Crystal & Symmetry & Method & Result \\
\hline
LaNi$_{2}$SbP & P4/nmm, no. 129 & r2SCAN meta-GGA & mean Bader basin volume (La) 20.6 Å³; mean Bader basin volume (Ni) 13.7 Å³; mean Bader basin volume (Sb) 24.3 Å³; mean Bader basin volume (P) 17.4 Å³ \\
La2Pt6CuB & R-3m & r2SCAN meta-GGA & mean Bader basin volume (La) 20.0 Å³; mean Bader basin volume (Pt) 20.8 Å³; mean Bader basin volume (Cu) 12.5 Å³; mean Bader basin volume (B) 5.3 Å³ \\
SrLa$_{8}$Co$_{4}$ & I4/m, no. 87 & r2SCAN meta-GGA & mean Bader basin volume (Sr) 38.3 Å³; mean Bader basin volume (La) 33.7 Å³; mean Bader basin volume (Co) 26.8 Å³ \\
RhPd$_{4}$Ag & Fddd, no. 70 & r2SCAN meta-GGA & mean Bader basin volume (Rh) 15.2 Å³; mean Bader basin volume (Pd) 15.3 Å³; mean Bader basin volume (Ag) 14.6 Å³ \\
SrPb2(BO3)2 & P-3 & r2SCAN+rVV10 & mean Bader basin volume (Sr) 16.9 Å³; mean Bader basin volume (Pb) 29.4 Å³; mean Bader basin volume (B) 1.7 Å³; mean Bader basin volume (O) 17.1 Å³ \\
YbPtZn & Pnma, no. 62 & r2SCAN meta-GGA & mean Bader basin volume (Yb) 15.6 Å³; mean Bader basin volume (Pt) 26.7 Å³; mean Bader basin volume (Zn) 14.9 Å³ \\
CaLuAuTe$_{3}$ & P2$_{1}$/m, no. 11 & r2SCAN+rVV10 & mean Bader basin volume (Ca) 14.9 Å³; mean Bader basin volume (Lu) 15.3 Å³; mean Bader basin volume (Au) 23.7 Å³; mean Bader basin volume (Te) 38.9 Å³ \\
Sc$_{4}$CoPt$_{2}$Zn & R$\bar{3}$m, no. 166 & r2SCAN meta-GGA & mean Bader basin volume (Sc) 10.6 Å³; mean Bader basin volume (Co) 19.2 Å³; mean Bader basin volume (Pt) 29.0 Å³; mean Bader basin volume (Zn) 19.3 Å³ \\
LaPd4Ga8 & I4/mmm & r2SCAN meta-GGA & mean Bader basin volume (La) 21.2 Å³; mean Bader basin volume (Pd) 18.0 Å³; mean Bader basin volume (Ga) 15.5 Å³ \\
BaZnGaGe$_{2}$ & I$\bar{4}$m2, no. 119 & r2SCAN meta-GGA & mean Bader basin volume (Ba) 25.9 Å³; mean Bader basin volume (Zn) 17.7 Å³; mean Bader basin volume (Ga) 19.8 Å³; mean Bader basin volume (Ge) 24.3 Å³ \\
Cs$_{2}$CaZn$_{3}$F$_{12}$ & R$\bar{3}$m, no. 166 & r2SCAN meta-GGA & mean Bader basin volume (Cs) 37.7 Å³; mean Bader basin volume (Ca) 11.8 Å³; mean Bader basin volume (Zn) 7.5 Å³; mean Bader basin volume (F) 15.0 Å³ \\
Ba$_{2}$Pd$_{6}$InAl & C2/m, no. 12 & r2SCAN meta-GGA & mean Bader basin volume (Ba) 27.0 Å³; mean Bader basin volume (Pd) 24.0 Å³; mean Bader basin volume (In) 22.0 Å³; mean Bader basin volume (Al) 8.9 Å³ \\
Zr$_{3}$P & P4$_{2}$/n, no. 86 & r2SCAN meta-GGA & mean Bader basin volume (Zr) 18.7 Å³; mean Bader basin volume (P) 22.9 Å³ \\
La$_{2}$Pt$_{4}$Ga$_{3}$Sn & P$\bar{4}$m2, no. 115 & r2SCAN meta-GGA & mean Bader basin volume (La) 21.4 Å³; mean Bader basin volume (Pt) 24.6 Å³; mean Bader basin volume (Ga) 14.2 Å³; mean Bader basin volume (Sn) 19.0 Å³ \\
Fe(CO$_{3}$)(O$_{2}$) & P1, no. 1 & r2SCAN+U+rVV10 & mean Bader basin volume (Fe) 8.3 Å³; mean Bader basin volume (C) 3.0 Å³; mean Bader basin volume (O) 12.7 Å³ \\
LaRhCuAl5 & Imm2 & r2SCAN meta-GGA & mean Bader basin volume (La) 22.8 Å³; mean Bader basin volume (Rh) 34.8 Å³; mean Bader basin volume (Cu) 26.4 Å³; mean Bader basin volume (Al) 11.9 Å³ \\
ZnSb$_{2}$O$_{3}$Br$_{2}$ & P$\bar{1}$, no. 2 & r2SCAN+rVV10 & mean Bader basin volume (Zn) 10.4 Å³; mean Bader basin volume (Sb) 22.3 Å³; mean Bader basin volume (O) 13.3 Å³; mean Bader basin volume (Br) 37.1 Å³ \\
K$_{2}$TiHF$_{7}$ & P2$_{1}$/m, no. 11 & r2SCAN meta-GGA & mean Bader basin volume (K) 19.0 Å³; mean Bader basin volume (Ti) 6.4 Å³; mean Bader basin volume (H) 1.0 Å³; mean Bader basin volume (F) 16.1 Å³ \\
Ba$_{4}$YIr$_{3}$O$_{12}$ & C2/m, no. 12 & r2SCAN meta-GGA & mean Bader basin volume (Ba) 23.0 Å³; mean Bader basin volume (Y) 11.6 Å³; mean Bader basin volume (Ir) 11.4 Å³; mean Bader basin volume (O) 12.9 Å³ \\
Zr4Ru3Pd & Pmmm & r2SCAN meta-GGA & mean Bader basin volume (Zr) 13.4 Å³; mean Bader basin volume (Ru) 22.0 Å³; mean Bader basin volume (Pd) 21.2 Å³ \\
Y$_{2}$Ir$_{5}$InSi$_{2}$ & P4/mbm, no. 127 & r2SCAN meta-GGA & mean Bader basin volume (Y) 13.3 Å³; mean Bader basin volume (Ir) 21.5 Å³; mean Bader basin volume (In) 15.9 Å³; mean Bader basin volume (Si) 8.7 Å³ \\
MgFeInO4 & Imma & r2SCAN+U & mean Bader basin volume (Mg) 4.6 Å³; mean Bader basin volume (Fe) 9.8 Å³; mean Bader basin volume (In) 11.0 Å³; mean Bader basin volume (O) 13.8 Å³ \\
CsPbF3 & R3c & r2SCAN meta-GGA & mean Bader basin volume (Cs) 36.4 Å³; mean Bader basin volume (Pb) 22.1 Å³; mean Bader basin volume (F) 17.3 Å³ \\
TaRhAu$_{2}$ & Pmma, no. 51 & r2SCAN meta-GGA & mean Bader basin volume (Ta) 13.1 Å³; mean Bader basin volume (Rh) 17.1 Å³; mean Bader basin volume (Au) 18.4 Å³ \\